Within r²SCAN, V$_4$WS$_8$ (space group P6$_3$/mmc) is found to have a B/G of 1.24, a v$_l$ of 5.95 km s⁻¹, a transverse acoustic velocity of 3.71 km s⁻¹, an average acoustic velocity of 4.08 km s⁻¹, a Debye temperature of 478 K and a κ$_L$,min of 1.1 W m-1 K-1.

Sc$_4$RhIr$_2$Ga (space group R$\bar{3}$m) was studied in r²SCAN (remark: metallic, and in good metals electrons carry most of the heat), where its B/G equals 2.40, its v$_l$ equals 5.02 km s⁻¹, its transverse acoustic velocity equals 2.60 km s⁻¹, its average acoustic velocity equals 2.91 km s⁻¹, its Debye temperature equals 336 K and its κ$_L$,min equals 0.86 W m-1 K-1.

Within r2SCAN+rVV10, Cu3TaTe2Se2 (space group Cmm2) is found to have a B/G of 1.56, a v$_l$ of 3.30 km s⁻¹, a transverse acoustic velocity of 1.94 km s⁻¹, an average acoustic velocity of 2.15 km s⁻¹, a Debye temperature of 222 K and a κ$_L$,min of 0.48 W m-1 K-1.

Ba4ZrTi3O12 (space group R-3m) was studied in r²SCAN, where its B/G equals 2.27, its v$_l$ equals 6.17 km s⁻¹, its transverse acoustic velocity equals 3.25 km s⁻¹, its average acoustic velocity equals 3.63 km s⁻¹, its Debye temperature equals 448 K and its κ$_L$,min equals 1.2 W m-1 K-1.

Within r2SCAN+U+rVV10, MnPtCl6 (space group C2) is found to have a B/G of 1.93, a v$_l$ of 2.84 km s⁻¹, a transverse acoustic velocity of 1.57 km s⁻¹, an average acoustic velocity of 1.75 km s⁻¹, a Debye temperature of 181 K and a κ$_L$,min of 0.40 W m-1 K-1.

Sc4AsP2 (space group Cmcm) was studied in r²SCAN (remark: metallic, and in good metals electrons carry most of the heat), where its B/G equals 1.77, its v$_l$ equals 6.56 km s⁻¹, its transverse acoustic velocity equals 3.72 km s⁻¹, its average acoustic velocity equals 4.14 km s⁻¹, its Debye temperature equals 453 K and its κ$_L$,min equals 1.1 W m-1 K-1.

Nb6RhPd (space group I4/mmm) was studied in r²SCAN (remark: metallic, and in good metals electrons carry most of the heat), where its B/G equals 4.80, its v$_l$ equals 5.16 km s⁻¹, its transverse acoustic velocity equals 2.08 km s⁻¹, its average acoustic velocity equals 2.36 km s⁻¹, its Debye temperature equals 273 K and its κ$_L$,min equals 0.78 W m-1 K-1.

C$_{12}$H$_8$N$_4$O (space group Fdd2) was studied in r2SCAN+rVV10, where its B/G equals 3.54, its v$_l$ equals 3.45 km s⁻¹, its transverse acoustic velocity equals 1.56 km s⁻¹, its average acoustic velocity equals 1.76 km s⁻¹, its Debye temperature equals 240 K and its κ$_L$,min equals 0.77 W m-1 K-1.

Sr$_2$Pd$_2$Ga$_3$ (space group C2/m) was studied in r²SCAN (remark: metallic, and in good metals electrons carry most of the heat), where its B/G equals 2.67, its v$_l$ equals 3.53 km s⁻¹, its transverse acoustic velocity equals 1.76 km s⁻¹, its average acoustic velocity equals 1.98 km s⁻¹, its Debye temperature equals 205 K and its κ$_L$,min equals 0.47 W m-1 K-1.

Within r2SCAN+rVV10, C$_{14}$H$_8$N$_6$Ni$_2$ (space group C2/c) is found to have a B/G of 2.25, a v$_l$ of 4.45 km s⁻¹, a transverse acoustic velocity of 2.35 km s⁻¹, an average acoustic velocity of 2.63 km s⁻¹, a Debye temperature of 358 K and a κ$_L$,min of 1.1 W m-1 K-1.

ruthenium tetroxide (RuO$_4$) (space group P$\bar{4}$3n) was studied in r2SCAN+rVV10, where its B/G equals 1.41, its v$_l$ equals 2.95 km s⁻¹, its transverse acoustic velocity equals 1.78 km s⁻¹, its average acoustic velocity equals 1.97 km s⁻¹, its Debye temperature equals 241 K and its κ$_L$,min equals 0.61 W m-1 K-1.

Ca3Pt3Ga (space group Cmcm) was studied in r²SCAN (remark: metallic, and in good metals electrons carry most of the heat), where its B/G equals 2.54, its v$_l$ equals 3.75 km s⁻¹, its transverse acoustic velocity equals 1.91 km s⁻¹, its average acoustic velocity equals 2.14 km s⁻¹, its Debye temperature equals 227 K and its κ$_L$,min equals 0.54 W m-1 K-1.

BaMg$_2$Ir$_2$ (space group I4/mmm) was studied in r²SCAN (remark: metallic, and in good metals electrons carry most of the heat), where its B/G equals 2.12, its v$_l$ equals 3.78 km s⁻¹, its transverse acoustic velocity equals 2.03 km s⁻¹, its average acoustic velocity equals 2.27 km s⁻¹, its Debye temperature equals 241 K and its κ$_L$,min equals 0.55 W m-1 K-1.

Zr$_5$NbZn$_4$ (space group P4/mmm) was studied in r²SCAN (remark: metallic, and in good metals electrons carry most of the heat), where its B/G equals 2.93, its v$_l$ equals 4.79 km s⁻¹, its transverse acoustic velocity equals 2.32 km s⁻¹, its average acoustic velocity equals 2.61 km s⁻¹, its Debye temperature equals 292 K and its κ$_L$,min equals 0.74 W m-1 K-1.

Ag2TeSeS2 (space group Cc, #9) was studied in r2SCAN+rVV10, where its B/G equals 2.34, its v$_l$ equals 2.68 km s⁻¹, its transverse acoustic velocity equals 1.40 km s⁻¹, its average acoustic velocity equals 1.56 km s⁻¹, its Debye temperature equals 163 K and its κ$_L$,min equals 0.37 W m-1 K-1.

Cd$_2$(SO$_4$)(OH)$_2$ (space group C2/c) was studied in r²SCAN, where its B/G equals 2.85, its v$_l$ equals 4.87 km s⁻¹, its transverse acoustic velocity equals 2.38 km s⁻¹, its average acoustic velocity equals 2.68 km s⁻¹, its Debye temperature equals 350 K and its κ$_L$,min equals 1.0 W m-1 K-1.

Within r²SCAN, SrY$_2$Mg$_9$ (space group R$\bar{3}$m) (remark: metallic, and in good metals electrons carry most of the heat) is found to have a B/G of 1.47, a v$_l$ of 5.37 km s⁻¹, a transverse acoustic velocity of 3.21 km s⁻¹, an average acoustic velocity of 3.55 km s⁻¹, a Debye temperature of 353 K and a κ$_L$,min of 0.73 W m-1 K-1.

PdSnSe$_3$ (space group C2/m) was studied in r2SCAN+rVV10, where its B/G equals 2.17, its v$_l$ equals 2.76 km s⁻¹, its transverse acoustic velocity equals 1.48 km s⁻¹, its average acoustic velocity equals 1.65 km s⁻¹, its Debye temperature equals 165 K and its κ$_L$,min equals 0.36 W m-1 K-1.

Within r²SCAN, MgHf$_4$SnC$_2$ (space group P$\bar{6}$m2) (remark: metallic, and in good metals electrons carry most of the heat) is found to have a B/G of 1.58, a v$_l$ of 4.69 km s⁻¹, a transverse acoustic velocity of 2.75 km s⁻¹, an average acoustic velocity of 3.04 km s⁻¹, a Debye temperature of 347 K and a κ$_L$,min of 0.83 W m-1 K-1.

Y2AgBiO6 (space group R3) was studied in r²SCAN, where its B/G equals 2.54, its v$_l$ equals 4.79 km s⁻¹, its transverse acoustic velocity equals 2.44 km s⁻¹, its average acoustic velocity equals 2.73 km s⁻¹, its Debye temperature equals 331 K and its κ$_L$,min equals 0.89 W m-1 K-1.

Within r²SCAN, La$_2$Ir$_4$ZnGa$_3$ (space group P$\bar{4}$m2) (remark: metallic, and in good metals electrons carry most of the heat) is found to have a B/G of 3.48, a v$_l$ of 4.12 km s⁻¹, a transverse acoustic velocity of 1.88 km s⁻¹, an average acoustic velocity of 2.12 km s⁻¹, a Debye temperature of 237 K and a κ$_L$,min of 0.62 W m-1 K-1.

Within r²SCAN, SCBO (SrCu$_2$(BO$_3$)$_2$) (space group I$\bar{4}$2m) is found to have a B/G of 2.49, a v$_l$ of 5.44 km s⁻¹, a transverse acoustic velocity of 2.79 km s⁻¹, an average acoustic velocity of 3.12 km s⁻¹, a Debye temperature of 403 K and a κ$_L$,min of 1.2 W m-1 K-1.

Y$_2$Pt$_9$Zn (space group P4/mmm) was studied in r²SCAN (remark: metallic, and in good metals electrons carry most of the heat), where its B/G equals 2.80, its v$_l$ equals 4.17 km s⁻¹, its transverse acoustic velocity equals 2.05 km s⁻¹, its average acoustic velocity equals 2.30 km s⁻¹, its Debye temperature equals 270 K and its κ$_L$,min equals 0.71 W m-1 K-1.

HfTa$_2$Nb$_3$ (space group P4/mmm) was studied in r²SCAN (remark: metallic, and in good metals electrons carry most of the heat), where its B/G equals 4.05, its v$_l$ equals 4.20 km s⁻¹, its transverse acoustic velocity equals 1.81 km s⁻¹, its average acoustic velocity equals 2.05 km s⁻¹, its Debye temperature equals 230 K and its κ$_L$,min equals 0.62 W m-1 K-1.